We ran r²SCAN on hexagonal Mg3Rh2PtIn3 (P-62m, #189) and found that its unscreened free-electron (Drude) plasma energy is 4.61 eV, its smallest principal value of unscreened ħω_p is 3.89 eV, its ħω of the lowest plasmon is 12.42 eV, its plasmonic quality factor −ε1/ε2 at 633 nm is 0.11, its solar absorptivity of the opaque material is 38 % and its visible light transmission (VLT) through a 10 nm film is 34 %. When orthorhombic ScPd4Pt (Cmmm, #65) is calculated with r²SCAN, the unscreened free-electron (Drude) plasma energy is 4.31 eV, the smallest principal value of unscreened ħω_p is 4.18 eV, the ħω of the lowest plasmon is 8.67 eV, the plasmonic quality factor −ε1/ε2 at 633 nm is 0.06, the solar absorptivity of the opaque material is 38 % and the visible light transmission (VLT) through a 10 nm film is 19 %.